First-principles data

* trigonal Ga6P5As (P3m1, trigonal): GFN1-xTB (tight binding) cell volume (12 atoms) 273.1 Å³
* tetragonal GePb3 (P-4m2, tetragonal): r2SCAN meta-GGA cell volume 147.3 Å³, number of atoms in the cell 4, volume per atom 36.81 Å³
* KLaTe2 (R-3m): PET-OMat-S+D3(BJ) (machine-learned potential) cell volume V (hexagonal axes) 451.1 Å³, number of atoms in the cell 12
* rhombohedral GeSc2Te4 (R3m, rhombohedral): r2SCAN+rVV10 conventional cell volume (hexagonal axes, Z = 3) 621.1 Å³, volume per atom 29.58 Å³
* Rh3Ge (Pm-3m): PET-OMat-S (machine-learned potential) unit cell volume (4 atoms) 56.71 Å³
* tetragonal VTaSe5 (I4mm, tetragonal): DFT (PBE) unit cell volume (14 atoms) 533.9 Å³, volume per atom 38.13 Å³
* tetragonal Mn4Li3N4 (I-42m, tetragonal): r2SCAN meta-GGA cell volume V 222.0 Å³, number of formula units Z 2
* orthorhombic AlNi4Ge (Pmc21, orthorhombic): DFT (PBE) cell volume (Z = 2) 139.9 Å³, volume per atom 11.66 Å³
* polar Dion–Jacobson phase Nb2NdCsO7: DFT (PBEsol) unit-cell volume (Z = 2) 332.0 Å³
* rhombohedral In2O3: CHGNet 0.3.0 (machine-learned potential) cell volume V (hexagonal axes, 30 atoms) 397.7 Å³
* rhombohedral ordered Sr0.5Ca0.5Te (R-3m, rhombohedral): r2SCAN meta-GGA volume of the conventional unit cell (hexagonal axes) 420.2 Å³, number of atoms in the cell 12, volume per atom 35.02 Å³
* monoclinic SnZrHf2S8 (Pm, monoclinic): rev-vdW-DF2 cell volume 270.0 Å³, number of formula units Z 1
* cubic TiSc3GeAs3 (Pm-3m, cubic): r2SCAN+rVV10 unit cell volume 156.1 Å³, number of formula units Z 1
* trigonal PbGeCl6 (P312, trigonal): MACE-MPA-0+D3(BJ) (machine-learned potential) unit cell volume (8 atoms) 251.4 Å³, volume per atom 31.43 Å³
* rock-salt LaN (Fm-3m): DFT (PBE) cell volume (8 atoms) 151.4 Å³
* tetragonal Al3CuRh (I4mm, tetragonal): MACE-MPA-0 (machine-learned potential) conventional cell volume (Z = 2) 141.1 Å³